Simulation summary

AgAu2Al2 in P-1 was studied in DFT-r2SCAN, where its dNN(Au–Al) equals 2.62 Å and its dNN(Ag–Al) equals 2.69 Å.

Ti7Si16TeO48 in P2 was studied in r2SCANh, where its calculated band gap equals 3.30 eV.

Within DFT-r2SCAN, hexagonal ZnCo₂Ce in P6₃/mmc is found to have a cell volume per atom of 15.8 Å³ per atom.

monoclinic Cr₂Ag₂GeS₆ in C2/m was studied in DFT-r2SCAN, where its density-of-states mass of conduction electrons equals 3.3 mₑ, its conduction band effective density of states Nc at room temperature equals 1.5e+20 cm^-3, its separation between the lowest conduction band and the next one of the same spin equals 0.00 eV, its hole effective mass equals 1.4 mₑ, its DOS effective mass m*_DOS (holes) equals 2.6 mₑ and its NV (300 K) equals 1e+20 cm^-3.